{"formula": "TlSr4Al2O9", "sg": "I4/mmm", "xc": "r²SCAN", "total spin magnetic moment with spin-orbit coupling [μB per formula unit]": 0.23}
{"formula": "AgMg2GaS4", "sg": "I-42m", "case": "(110) surface, ending in S over 2 Mg, from the bulk band edges", "xc": "r²SCAN", "E_vac − E_CBM [eV]": 3.60}
{"formula": "Na3Mn2SbO6", "sg": "#12", "xc": "r²SCAN+U", "magnetization M [μB/atom]": 0.00}
{"formula": "YbHg2P2", "sg": "#164", "xc": "PBEsol", "Voigt–Reuss–Hill shear modulus [GPa]": 25.08, "VRH Young's modulus [GPa]": 66.93, "elastic stiffness constant C12 [GPa]": 51.78, "elastic stiffness constant C13 [GPa]": 43.36, "elastic stiffness constant C33 [GPa]": 96.35, "elastic stiffness constant C44 [GPa]": 16.82}